First-principles data

CS2 (P42/mnm); PET-MAD-S 1.6+D3(BJ) (machine-learned potential) (remark: doubtful: it relaxed to a cell whose proportions differ from the given one's by over 8%); volume of the conventional unit cell (Z = 2) 159.5 Å³; volume per atom 26.59 Å³
Cd8S5Se3 (P3m1); Stillinger-Weber (force field); volume of the unit cell 414.0 Å³; number of formula units Z 1
AlGa3P4 (P-43m); DFT (PBEsol); unit cell volume 161.7 Å³; number of atoms in the cell 8
HfTe3 (P21/m); rVV10; unit cell volume 241.6 Å³; number of atoms in the cell 8
RuMnP2 (P21/m); DFT (PBEsol); cell volume (8 atoms) 96.87 Å³
ZnPbS2 (R3m); PET-OMat-S (machine-learned potential); conventional cell volume (hexagonal axes) 324.5 Å³; number of formula units Z 3; volume per atom 27.04 Å³
Cu3HoPb2Sr2O8 (P4/mmm); r2SCAN meta-GGA; cell volume V (16 atoms) 227.2 Å³
Co2CaB2 (Pnma); r2SCAN meta-GGA; unit cell volume (Z = 4) 247.4 Å³; volume per atom 12.37 Å³
FeNa4O2F3 (R-3m); r²SCAN+U; unit cell volume (hexagonal axes, 30 atoms) 340.2 Å³
AlScN2 (P3m1); PET-MAD-S 1.6 (machine-learned potential); cell volume (4 atoms) 49.50 Å³
CdAlInTe4 (I-4); DFT (PBEsol); cell volume V 459.9 Å³; number of formula units Z 2; volume per atom 32.85 Å³
TaScN2O (Ima2); DFT (PBEsol); unit-cell volume 229.9 Å³; number of atoms in the cell 20; volume per atom 11.49 Å³
KRhUS3 (Cmcm); r2SCAN meta-GGA; conventional cell volume (24 atoms) 550.1 Å³
TiP3O9 (Cc); r2SCAN meta-GGA; unit cell volume 1977 Å³; number of formula units Z 12
TaHfS2Te2 (P2/m); rev-vdW-DF2; volume of the unit cell 145.0 Å³; number of formula units Z 1
Ga6P3As2Sb (P3m1); r2SCAN meta-GGA; unit cell volume (Z = 1) 269.0 Å³
BaZn2Ni (R-3m); r2SCAN meta-GGA; unit cell volume (hexagonal axes) 269.6 Å³; number of atoms in the cell 12
PbZn3Te4 (P-43m); r2SCAN meta-GGA; unit cell volume 264.3 Å³; number of formula units Z 1; volume per atom 33.04 Å³
WTeSe (R3m); r²SCAN+rVV10; cell volume V (hexagonal axes, Z = 3) 207.5 Å³
AlTa18Ge11 (C2); r2SCAN meta-GGA; volume of the conventional unit cell 988.8 Å³; number of atoms in the cell 60
rutile WO2; PET-MAD-S 1.6 (machine-learned potential); unit cell volume 66.01 Å³; number of atoms in the cell 6
Nb2SiO5 (P-1); r2SCAN meta-GGA; unit-cell volume (Z = 4) 378.6 Å³
IrTaSi (F-43m); PET-MAD-S 1.6 (machine-learned potential); unit cell volume 208.8 Å³; number of formula units Z 4; volume per atom 17.40 Å³
CdMg2Se3 (Cmc21); r²SCANh; cell volume V 648.5 Å³; number of atoms in the cell 24; volume per atom 27.02 Å³
Ru4VSc3 (P4/mmm); DFT (PBEsol); cell volume (Z = 1) 121.1 Å³; volume per atom 15.14 Å³
Zr2RbOTe2 (Amm2); r²SCAN+rVV10; conventional cell volume 338.5 Å³; number of atoms in the cell 12
Mn3K2S4 (Ibam); r2SCAN meta-GGA; volume of the unit cell 842.4 Å³; number of formula units Z 4
Cu4Hf3 (I4/mmm); r2SCAN meta-GGA; cell volume V 222.7 Å³; number of formula units Z 2
Zn3Li (P63/mmc); DFT-LDA; cell volume V (8 atoms) 101.8 Å³
W2SrO6 (C2/m); r²SCAN-L; unit cell volume (Z = 2) 254.5 Å³
Si2O3ClF (Pc); r²SCAN+rVV10; volume of the unit cell 242.1 Å³; number of atoms in the cell 14
alpha-quartz GeO2 (P3221); r2SCAN meta-GGA; unit cell volume (Z = 3) 122.4 Å³